{"formula": "intermetallic CaAg2ZnGa", "sg": "Imm2", "xc": "r²SCAN", "states at the Fermi level [per eV per atom]": 0.38}
{"formula": "amorphous Zr18.18Al18.18O63.64", "case": "P(Al), mean over sites", "xc": "HSE", "remark": "this method missed its lab check; a learned potential made the glass", "vertical level above valence band (charge 0 to +1) [eV]": 0.53, "vertical level below conduction band (charge 0 to +1) [eV]": 4.74, "vertical level above valence band (charge -1 to 0) [eV]": 2.67, "vertical level below conduction band (charge -1 to 0) [eV]": 2.56}
{"formula": "ScHf3Si4 (scandium hafnium silicide)", "sg": "Pm", "case": "(100) slab, top layer HfSi, then Si", "xc": "r²SCAN", "work function [eV]": 3.79}
{"formula": "β-tridymite silica", "xc": "G0W0+BSE", "binding energy of the lowest direct exciton [eV]": 1.510, "refractive index at 589 nm with excitons": 1.467, "measured": "refractive index = 1.47 (tridymite, high-temperature form); SiO2 (α-quartz, P3121): exciton binding energy = 0.6 eV (single crystal, approximate, absorption edge minus first exciton peak)"}